DFT results

| formula | space group | system | functional | remark | result |
|---|---|---|---|---|---|
| Sc2AlF9 | P-3m1, #164 | -2.4% equibiaxial strain in (0001), other strain components zero | HSE | - | calculated smallest direct gap 9.294 eV; energy relative to the unstrained cell 14.28 meV/atom; mean in-plane stress, positive in tension -6.158 GPa |
| Sr2MnGaO5 | Ima2 | - | r2SCAN+U and HSE06 | - | largest shear thickness coupling k2 2.8 %; largest clamped film e31f 0.67 C/m²; largest harvesting figure 3.5 GPa |
| HfTi2GeC4 | P3m1 | - | r²SCAN | doubtful | lattice thermal conductivity along the c axis at 300 K 12.30 W/(m K) |
| Ti2GeSi | Amm2, #38 | - | AM05 | - | formation energy -0.43 eV per atom |
| VH2P3O10 | P2_1/c, #14 | - | HSE | - | calculated least direct gap 3.38 eV |
| HgZnSe2 | Pna2_1, #33 | F dopant on a Se site, under growth conditions most conducive to the defect, on the 4a site at (0.07, 0.61, 0.65) | r2SCAN+rVV10 with HSE06 band edges | - | formation energy with Fermi level at valence band top (charge +1) 0.22 eV; formation energy with Fermi level at valence band top (charge -1) 2.07 eV |
| Cu2ZnSiTeSe3 | Cm, #8 | - | r²SCAN | - | strongest infrared line 357 cm-1; strongest infrared line's intensity 341 km/mol; total infrared intensity 1421 km/mol; highest polar longitudinal frequency 401 cm-1 |
| Na3Sc3TiTe8 | R-3m, #166 | - | r2SCAN+rVV10 | - | nearest neighbours (Ti–Te) 2.84 Å; nearest neighbours (Sc–Te) 2.92 Å; nearest neighbours (Na–Te) 3.15 Å |